## LiYbAs (Pnma, #62)
r²SCAN results
cell volume (Z = 4): 238.3 Å³

## Sc2AlHf2N3 (P6_3/mmc, #194)
r²SCAN results
cell volume: 216.2 Å³
number of atoms in the cell: 16
volume per atom: 13.51 Å³

## ScMn2SiC (Cmcm, #63)
r²SCAN results
cell volume (Z = 4): 255.2 Å³
volume per atom: 12.76 Å³

## Li3Sn (Fm-3m, #225)
r²SCAN results
cell volume (16 atoms): 283.2 Å³

## NaNCO (R3m, #160)
DFT-LDA results
cell volume (hexagonal axes): 155.2 Å³
number of atoms in the cell: 12
volume per atom: 12.93 Å³

## Tl2HgS2 (C2/m)
r²SCAN results
cell volume: 301.6 Å³
number of atoms in the cell: 10

## CdSiP2 (I-42d, #122)
r2SCAN+rVV10 results
cell volume (Z = 4): 336.8 Å³
volume per atom: 21.05 Å³

## LiCr2O4 (Imma, #74)
r²SCAN results
cell volume (Z = 4): 245.6 Å³

## Ca2BeAl2Si3 (P3m1, #156)
r²SCAN results
cell volume: 162.9 Å³
number of atoms in the cell: 8
volume per atom: 20.36 Å³

## VTiTaGe3 (Imm2, #44)
optB88-vdW results
cell volume: 208.7 Å³
number of formula units Z: 2
volume per atom: 17.39 Å³

## Ga2In3As5 (R3m, #160)
GGA-PBEsol results
cell volume (hexagonal axes): 779.5 Å³
number of atoms in the cell: 30

## In3AlAsSb3 (Amm2, #38)
HSE12s results
cell volume (16 atoms): 508.5 Å³